Simulation summary

With HSE06, we obtain for the copper hafnium tungsten telluride Cu$_6$HfWTe$_8$ (F-43m, #216) a calculated E$_{gap}$ of 1.3 eV. Calculations on In$_8$PAs$_5$Sb$_2$ (R3m, #160) with HSE06 yield a calculated E$_{gap}$ of 0.0 eV. Calculations on the potassium lead platinum bromide KPbPtBr$_6$ (P1, #1) with HSE06 yield a calculated E$_{gap}$ of 1.5 eV. With HSE06, we obtain for Li$_3$SbNi$_2$O$_6$ (C2/m, #12) a calculated E$_{gap}$ of 4.5 eV.